formula	symmetry	theory	result
K2PbSeS	P21/m	r2SCAN+rVV10	unit cell volume (10 atoms) 354.1 Å³
Sc2Cd2InGaC4	I-42m	DFT (PBEsol)	unit cell volume 317.8 Å³; number of formula units Z 2; volume per atom 15.89 Å³
B5N4P	I-4m2	HSE06 hybrid DFT	unit cell volume 136.4 Å³; number of atoms in the cell 20
TaNiSi	F-43m	r2SCAN meta-GGA	unit cell volume (Z = 4) 178.4 Å³
MgAu2Sn3Bi3	R3m	r2SCAN meta-GGA	unit cell volume (hexagonal axes, 27 atoms) 787.0 Å³; volume per atom 29.15 Å³
Ta3NbPd4	I4/mmm	r2SCAN+D3(BJ)-ATM+SOC	unit cell volume 255.0 Å³; number of formula units Z 2
Sc5NiN6	P-3m1	DFT (PBEsol)	unit cell volume 126.3 Å³; number of formula units Z 1; volume per atom 10.52 Å³
LiCuGa2Se3S	P1	HSEsol	unit cell volume (8 atoms) 168.7 Å³